{"formula": "orthorhombic CdNa₂Cl₄", "sg": "Pbam, No. 55", "xc": "TASK", "computed E_g,dir^TASK − E_g,fund^TASK [eV]": 0.02}
{"formula": "orthorhombic AgAlO₂ (silver aluminum oxide)", "sg": "Pna2₁, No. 33", "xc": "TASK", "computed E_g,dir^TASK − E_g,fund^TASK [eV]": 0.21}
{"formula": "monoclinic Li₂P₂S₆", "sg": "C2/m, No. 12", "xc": "TASK", "computed E_g,dir^TASK − E_g,fund^TASK [eV]": 0.37}
{"formula": "Ag3Ir(CN)6", "sg": "C2/m", "xc": "TASK", "computed E_g,dir^TASK − E_g,fund^TASK [eV]": 0.05}
{"formula": "Zn2NCl", "sg": "I-42d", "xc": "TASK", "computed E_g,dir^TASK − E_g,fund^TASK [eV]": 0.00}